DFT results

Stillinger-Weber (force field) gives CdHg5S6 in Pm a unit-cell volume (12 atoms) of 301.0 Å³ and a volume per atom of 25.08 Å³.
r2SCAN+rVV10 predicts that CoMoCl5 in P4/n has a unit-cell volume of 311.8 Å³ and a number of atoms in the cell of 14.
PBEsol predicts that LaVO4 in I41/a has a unit-cell volume of 317.1 Å³ and a number of formula units Z of 4.
PBEsol predicts that Ni3Sb2 in Ibam has a unit-cell volume (Z = 4) of 307.7 Å³.
r2SCAN gives Ta5Mo4 in P-3m1 a unit-cell volume of 151.1 Å³ and a number of formula units Z of 1.
r2SCAN gives Ba2MnCrP4O14 in P1 a unit-cell volume of 290.7 Å³ and a number of atoms in the cell of 22.
r2SCAN gives WMoC in Pca2_1 a unit-cell volume (Z = 4) of 149.0 Å³.
r2SCAN+rVV10 predicts that PdRuSbTe3 in P2_1 has a unit-cell volume (Z = 2) of 275.8 Å³.